First-principles data

compound	space group	theory	remark	result
tetragonal BiOCl	P4/nmm	PBE+D3(BJ)	-	unit cell volume 111.9 Å³; number of atoms in the cell 6; volume per atom 18.65 Å³
Zr2GeC MAX phase	-	PBEsol	-	unit cell volume 129.0 Å³; number of formula units Z 2; volume per atom 16.13 Å³
Mg15BeO16	P4_2/mmc, tetragonal	r2SCAN0	-	unit-cell volume 589.4 Å³; number of atoms in the cell 64
Ba2ZrFeO6	Fm-3m, cubic	MS-B86bl	doubtful	unit-cell volume (Z = 4) 528.9 Å³
KMo2O5	P-1	r2SCANh	-	unit cell volume 409.3 Å³; number of atoms in the cell 32; volume per atom 12.79 Å³
TiRuO4	P-42_1m, tetragonal	r2SCAN	-	unit-cell volume (12 atoms) 125.7 Å³
Ag2NiSn	Pmn2_1, orthorhombic	PBEsol	-	conventional cell volume 128.9 Å³; number of atoms in the cell 8
tin	Pm-3m, cubic	PBE	-	cell volume 29.35 Å³; number of atoms in the cell 1; volume per atom 29.35 Å³